First-principles data

- Bi2TeO6 (Ccce, No. 68): r2SCAN+D3(BJ)-ATM volume 14.3 Å³/atom
- TiTaRh (C2/m, No. 12): r²SCAN colour CIELAB (L*) 79, colour CIELAB (a*) -1, colour CIELAB (b*) 0.00, colour CIELAB (C*) 1
- PtAgCuAl (Pmmm, No. 47), (001) biaxial strain, ε = -0.8%: WC density of states within about 0.2 eV of the Fermi level 0.361 states/eV per atom, mean Fermi velocity 7.291 10⁵ m/s
- Cu3Au2 (Immm, No. 71): r²SCAN reflectance (450 nm) 57 %, reflectance (550 nm) 64 %, reflectance (633 nm) 70 %, reflectance (650 nm) 71 %